Calculated properties

orthorhombic ZrNbFe (Amm2, orthorhombic)
functional: r2SCAN
remark: metallic, and in good metals electrons carry most of the heat
B/G ratio: 3.00
longitudinal wave velocity: 5.00 km/s
transverse acoustic velocity: 2.40 km/s
Debye-averaged speed of sound: 2.70 km/s
T_Debye: 309 K
κL,min: 0.81 W m-1 K-1

trigonal ZrVMo (P3m1, trigonal)
functional: r2SCAN
lowest zone-centre optic mode frequency (negative when imaginary): 164.3 cm^-1
phonon-induced electrical resistivity parallel to the basal plane at 300 K: 42.89 μΩ·cm
phonon resistivity ρph parallel to c at T = 300 K: 23.54 μΩ·cm
electron-phonon mass enhancement parameter λ: 0.766
electronic mean free path ℓ at 300 K: 2.826 nm

Ag(111) bonded to LiGaO2(100)
functional: r2SCAN+rVV10
interfacial spacing d: 2.23 angstrom

cubic Tb3Au3Sb4 (I-43d, cubic)
functional: r2SCAN
remark: without LO-TO splitting
highest-frequency Γ mode without LO–TO splitting: 172 cm^-1

Pd3Ga7 (Im-3m)
functional: r2SCAN
volume-normalized absorption cross section of a small nanosphere in water (400–700 nm): 12 μm²/μm³
volume-normalized absorption cross section of a small nanosphere in water (700–1350 nm): 3.8 μm²/μm³

orthorhombic Hf3Re (Immm, orthorhombic)
functional: PBEsol
modulus of elasticity in shear: 77 GPa
Young's modulus of elasticity: 195 GPa

CdGa4As4Se (R3m), at 300 K
functional: r2SCAN
median MFP of heat-carrying phonons: 58 nm
thermal-conductivity-weighted median phonon group velocity: 2.1 km/s
median τph (heat carriers): 28 ps

NaLaTiO4 (P4/nmm)
functional: r2SCAN+SOC
hole-band spin splitting: 0.00 meV
linear spin-splitting coefficient for holes: 0.00 eV Å
conduction-band spin splitting Δc: 0.00 meV
spin-splitting strength α in the conduction band: 0.00 eV Å

rhombohedral Pb3Hg2Se5 (R-3m, rhombohedral)
functional: PBEsol
volume per atom: 26 A^3/atom

hexagonal lanthanum oxide, gold interstitial defect (Au_{i}), at the chemical potential limit most favorable to the defect
functional: r2SCAN with HSE06 band edges
remark: further charges may be stable
formation energy (charge +2, Fermi level at VBM): 0.38 eV
formation energy (charge 0, Fermi level at VBM): 5.33 eV

orthorhombic MnNi5 (Cmmm, orthorhombic)
functional: r2SCAN
stiffness coefficient c11: 274 GPa
stiffness coefficient c12: 158 GPa
stiffness coefficient c13: 158 GPa
stiffness coefficient c22: 273 GPa
stiffness coefficient c23: 157 GPa
stiffness coefficient c33: 278 GPa

antiperovskite Ca3BiN (Pm-3m), interstitial Bi
functional: r2SCAN with HSE06 band edges
emission linewidth at 300 K for electron capture by the 0 charge state: 0.33 eV

luzonite-type In0.75Ga0.25As (P-43m, cubic), tin substitutional on indium (Sn_{In})
functional: DD-RSH-CAM
transition level ε(0/+) measured from the VBM: 0.66 eV
transition level ε(0/+) measured down from the CBM: 0.00 eV

AlF3 (P4/mbm), holes
functional: r2SCAN+SOC
(S²σ/τ)_max at T = 300 K: 18 ×10¹⁰ W/(m K² s)
(S²σ/τ)_max at T = 600 K: 29 ×10¹⁰ W/(m K² s)

tetragonal LaIr2Al2 (P4/nmm, tetragonal)
functional: r2SCAN
remark: metallic, and in good metals electrons carry most of the heat
B/G ratio: 3.04
longitudinal wave velocity: 4.44 km/s
transverse acoustic velocity: 2.12 km/s
Debye-averaged speed of sound: 2.39 km/s
T_Debye: 267 K
κL,min: 0.68 W m-1 K-1

tetragonal LaOF(001) covered by ilmenite-type CaSnO3(01-12)
functional: r2SCAN+rVV10
work of separation per unit area: 1.79 J/m²
minimum interfacial distance: 2.07 angstrom
interfacial dipole: -1.67 eV